First-principles data

Task: estimate the DFT (r2SCAN) result for Ag2Ga6Al (R3).
Answer: aluminum 3p occupation number per atom 2.0 and occupied Al 3p band centre relative to EF -4.29 eV

Q: What does DFT (r2SCAN) give for LaIr2Zn2B (P4/mmm)?
A: The zinc 3d occupation number per atom is 9.9, the occupied Zn 3d band centre relative to EF is -7.38 eV, the boron 2p occupation number per atom is 2.5 and the occupied B 2p band centre relative to EF is -4.62 eV.

Task: estimate the DFT (r2SCAN) result for CuF3 (P6322).
Answer: copper 3d occupation number per atom 8.7, barycentre of the filled part of the Cu 3d band referenced to the valence band edge Ev -3.19 eV, fluorine 2p occupation number per atom 5.6 and barycentre of the filled part of the F 2p band referenced to the valence band edge Ev -2.11 eV

Task: estimate the r2SCAN+U result for BiMn2PtO8 (Cmmm).
Answer: platinum 5d occupation number per atom 7.5, occupied Pt 5d band centre relative to EF -4.60 eV, oxygen 2p occupation number per atom 4.9 and occupied O 2p band centre relative to EF -4.19 eV

Task: estimate the r2SCAN+rVV10 result for SrIn2As2 (P63/mmc).
Answer: indium 5s occupation number per atom 1.1, barycentre of the filled part of the In 5s band referenced to the valence band edge Ev -6.24 eV, indium 5p occupation number per atom 1.8, arsenic 4s occupation number per atom 1.6, barycentre of the filled part of the As 4s band referenced to the valence band edge Ev -11.18 eV and arsenic 4p occupation number per atom 4.1

Task: estimate the DFT (r2SCAN) result for La4RhPd (P4/mcc).
Answer: lanthanum 5d occupation number per atom 2.2, occupied La 5d band centre relative to EF -1.49 eV, lanthanum 4f occupation number per atom 0.1, occupied La 4f band centre relative to EF -1.64 eV, rhodium 4d occupation number per atom 8.3 and occupied Rh 4d band centre relative to EF -2.51 eV

Q: What does r2SCAN+rVV10 give for AlSnS2 (P3m1)?
A: The aluminum 3p occupation number per atom is 1.7, the tin 5s occupation number per atom is 1.7, the occupied Sn 5s band centre relative to EF is -6.09 eV, the tin 5p occupation number per atom is 1.9, the occupied Sn 5p band centre relative to EF is -2.96 eV and the sulfur 3p occupation number per atom is 4.7.

Q: What does DFT (r2SCAN) give for Sc3PtGa2AlGe2 (Amm2)?
A: The gallium 4p occupation number per atom is 2.4, the occupied Ga 4p band centre relative to EF is -4.34 eV, the aluminum 3p occupation number per atom is 2.3, the occupied Al 3p band centre relative to EF is -4.61 eV, the germanium 4s occupation number per atom is 1.3 and the occupied Ge 4s band centre relative to EF is -9.62 eV.

Q: What does r2SCAN+U give for AgHgNiF6 (C2/c)?
A: The silver 4d occupation number per atom is 9.3, the barycentre of the filled part of the Ag 4d band referenced to the valence band edge Ev is -2.11 eV, the mercury 5d occupation number per atom is 9.9, the barycentre of the filled part of the Hg 5d band referenced to the valence band edge Ev is -4.31 eV, the nickel 3d occupation number per atom is 8.1 and the barycentre of the filled part of the Ni 3d band referenced to the valence band edge Ev is -1.89 eV.

Q: What does DFT (r2SCAN) give for YSc3S4 (Cmmm)?
A: The yttrium 4d occupation number per atom is 2.3, the scandium 3d occupation number per atom is 2.0, the occupied Sc 3d band centre relative to EF is -3.50 eV, the sulfur 3p occupation number per atom is 4.7 and the occupied S 3p band centre relative to EF is -5.65 eV.

Q: What does DFT (r2SCAN) give for Ti3NiGa2C (Fd-3m)?
A: The titanium 3d occupation number per atom is 2.8, the occupied Ti 3d band centre relative to EF is -2.00 eV, the nickel 3d occupation number per atom is 8.8, the occupied Ni 3d band centre relative to EF is -2.22 eV, the gallium 4s occupation number per atom is 1.1 and the occupied Ga 4s band centre relative to EF is -7.01 eV.

Task: estimate the DFT (r2SCAN) result for La4Pt2O (I4/mmm).
Answer: lanthanum 5d occupation number per atom 2.0, occupied La 5d band centre relative to EF -2.19 eV, lanthanum 4f occupation number per atom 0.2, occupied La 4f band centre relative to EF -2.68 eV, platinum 5d occupation number per atom 8.9 and occupied Pt 5d band centre relative to EF -3.38 eV